Calculated properties

1. Sc2MgIr2Sb2 (P-4m2): r2SCAN with the gap of HSE06, with independent particles k_film(365 nm) 2.15, index of refraction of the film at 365 nm 3.74
2. ScPd4Al3 (R-3m): r2SCAN, with independent particles k_film(365 nm) 1.90, index of refraction of the film at 365 nm 2.16